Computed values

r2SCAN meta-GGA predicts that NaC₂S₂ (C2/m, No. 12) has a volume of the unit cell (Z = 4) of 403.2 Å³.